Q: What does r²SCAN give for orthorhombic La2Rh2Ga in Cmce, orthorhombic?
A: The imaginary part of the interband dielectric function at 0.5 eV is 61, the imaginary part of the interband dielectric function at 0.75 eV is 38, the imaginary part of the interband dielectric function at 1 eV is 26, the imaginary part of the interband dielectric function at 1.25 eV is 26, the imaginary part of the interband dielectric function at 1.5 eV is 25 and the imaginary part of the interband dielectric function at 2 eV is 20.

Task: estimate the r²SCAN result for hexagonal CaRu6As4 in P-6m2, hexagonal.
Answer: imaginary part of the interband dielectric function at 3 eV 16 and imaginary part of the interband dielectric function at 5 eV 9.0

Q: What does r²SCAN give for monoclinic Pd3SnSb in Cm, monoclinic?
A: The imaginary part of the interband dielectric function at 0.5 eV is 46, the imaginary part of the interband dielectric function at 0.75 eV is 40, the imaginary part of the interband dielectric function at 1 eV is 28, the imaginary part of the interband dielectric function at 1.25 eV is 31, the imaginary part of the interband dielectric function at 1.5 eV is 28 and the imaginary part of the interband dielectric function at 2 eV is 16.

Q: What does r²SCAN give for orthorhombic Ti3IrN in Cmcm, orthorhombic?
A: The imaginary part of the interband dielectric function at 0.5 eV is 56, the imaginary part of the interband dielectric function at 0.75 eV is 49, the imaginary part of the interband dielectric function at 1 eV is 38, the imaginary part of the interband dielectric function at 1.25 eV is 33, the imaginary part of the interband dielectric function at 1.5 eV is 31 and the imaginary part of the interband dielectric function at 2 eV is 21.